Q: What does r2SCAN with spin–orbit coupling give for Tc2RbCsO8 (No. 166)?
A: The valence-band spin-splitting energy is 0.00 meV, the valence-band linear Rashba/Dresselhaus spin-splitting coefficient is 0.00 eV Å, the CB spin splitting is 0.00 meV and the spin-splitting parameter α of the conduction band is 0.00 eV Å.

Q: What does r2SCAN with spin–orbit coupling give for RbAg2TaS4 (Ama2)?
A: The valence-band spin-splitting energy is 24 meV and the CB spin splitting is 15 meV.

Task: estimate the r2SCAN with spin–orbit coupling result for C18H15FO (Pc).
Answer: valence-band spin-splitting energy 0.00 meV and CB spin splitting 0.00 meV

Task: estimate the r2SCAN with spin–orbit coupling result for InMgRbCl6 (No. 149).
Answer: valence-band spin-splitting energy 18 meV, valence-band linear Rashba/Dresselhaus spin-splitting coefficient 0.07 eV Å and CB spin splitting 0.00 meV